Nb3W4Mo [P4/mmm] by DFT-r2SCAN (remark: doubtful: two programs disagree under PBEsol) -> refractive index at 589 nm 3.284, 589 nm extinction coefficient 3.487
non-crystalline Si–C–O (64 at.% Si, 26 at.% C and 10 at.% O, mass density 2.358 g cm⁻³) by r2SCAN+rVV10 (remark: a learned potential made the glass) -> modulus of elasticity in tension 136 GPa, ⟨CN⟩ 3.69, average bond length 2.057 Å, energy of formation -0.161 eV atom⁻¹, hydrostatic pressure -5.2 GPa